DFT results

Crystal & Symmetry & Theory & Result \\
\hline
Sr2Cu5Zn4 & Fmmm & DFT-r2SCAN & Cu 3d electron count per atom (filled states) 9.8; occupied Cu 3d band centre relative to E$_F$ -3.05 eV; Zn 3d electron count per atom (filled states) 10; occupied Zn 3d band centre relative to E$_F$ -7.44 eV \\
MgYSc & P4/nmm, No. 129 & PET-MAD-S 1.6 (machine-learned potential) & C44 37.23 GPa; Poisson's ratio (Hill) 0.327; speed of sound (longitudinal, polycrystalline) 4.446 km s⁻¹; transverse elastic wave velocity in the polycrystal 2.257 km s⁻¹; θ$_D$ from elastic constants 250.6 K \\
Li$_3$Nd$_2$HoS$_6$ & C2/m, No. 12 & r2SCAN shifted to the HSE06 gap & RI (long-wavelength limit) 2.34; high-frequency dielectric constant ε$_∞$ 5.47; index of refraction at 589 nm 2.47; optical birefringence (λ → ∞) 0.102; Δn at 589 nm 0.123; Abbe number 13 \\
Au$_2$InBi & Pmmn, No. 59 & DFT-r2SCAN & width of the hyperbolic region 0.00 eV; interband ε$_2$ averaged over 800–2500 nm 65 \\